Formula	Space group	System	Functional	Remark	Seebeck coefficient at 900 K (doping 1e+18 per cm³) [μV/K]	Seebeck coefficient at 900 K (doping 1e+19 per cm³) [μV/K]	Seebeck coefficient at 900 K (doping 1e+20 per cm³) [μV/K]	Seebeck coefficient at 900 K (doping 1e+21 per cm³) [μV/K]
YScO3 (yttrium scandate)	P63/mmc	free holes	HSE06 + spin-orbit coupling	-	817	619	422	233
LiAg3O2	Ibam	CB electrons	HSE06 + spin-orbit coupling	-	-645	-447	-253	-100
HfZnPN	R-3m	CB electrons	HSE06 + spin-orbit coupling	-	-153	-466	-288	-102
NaMgF3 (sodium magnesium fluoride)	Cmcm	free holes	HSE06 + spin-orbit coupling	-	929	730	532	335
BaIn2F8	C2/m	free holes	r2SCAN + spin-orbit coupling	The holes are so heavy that they may hop rather than move in bands, which the calculation assumes	818	620	421	219
famatinite Cu3SbS4	-	free holes	HSE06 + spin-orbit coupling	-	20	179	309	142
B3 magnesium sulphide	-	free holes	r2SCAN + spin-orbit coupling	-	859	661	463	269
LaTaO4	Pbca	electrons	r2SCAN + spin-orbit coupling	-	-643	-444	-246	-65
Ag2InAlSe4	I-4	holes	HSE06 + spin-orbit coupling	-	730	532	338	162
C15b Laves phase MgCu4Sn	-	CB electrons	HSE06 + spin-orbit coupling	-	17	17	16	10
CsMgI3 (cesium magnesium iodide)	P63/mmc	free holes	r2SCAN + spin-orbit coupling	-	771	572	376	190
fergusonite lanthanum niobate	C2/c	free holes	r2SCAN + spin-orbit coupling	-	825	627	429	235
Ca3Ti2O7	Cmc21	free holes	r2SCAN + spin-orbit coupling	The holes are so heavy that they may hop rather than move in bands, which the calculation assumes	882	683	485	286
Ba4InNbO8	Cmmm	electrons	r2SCAN + spin-orbit coupling	-	-731	-533	-338	-164
half-Heusler LiGaSi	-	free holes	HSE06 + spin-orbit coupling	-	164	353	224	72
Ba6Hf5S16	I4/mmm	free holes	r2SCAN + spin-orbit coupling	The undoped crystal's own electrons and holes change the coefficient by 10 μV/K or more up to 10¹⁹ per cm³ at 900 K, and the second set's often at heavier doping and lower temperature too. Those values, of which some even have their sign reversed, hang on the gap, and on giving electrons and holes the same relaxation time. r2SCAN usually makes a gap too narrow. HSE06 gives these bands a gap of 1.32 eV	-24	520	351	156